Formula; Symmetry; Functional; Unit cell volume [Å³]; Number of atoms in the cell
W2SeO9; P4/mmm; DFT (PBE); 164.3; 12